First-principles data

MnCoPtPd in Pmmm
functional: DFT (PBE)
volume of the conventional unit cell (Z = 1): 56.07 Å³

MgPtZn in F-43m
functional: SevenNet-l3i5 (machine-learned potential)
cell volume (12 atoms): 229.5 Å³

NiPtSi$_{2}$ in Pmc2$_{1}$
functional: SevenNet-0 (machine-learned potential)
unit cell volume (8 atoms): 109.8 Å³
volume per atom: 13.72 Å³

Cs2NiH4 in I4/mmm
functional: DFT (PBEsol)
volume of the unit cell (14 atoms): 308.1 Å³
volume per atom: 22.01 Å³